crystal & space group & theory & energy of mixing ΔE_mix (reference states: ScSb3Se4Te2 and ScSb3Se4S2, both in space group Pm) [meV/atom] \\
\hline
ScSb3Se4TeS & Pm & HSE06+D3 & -1.228 \\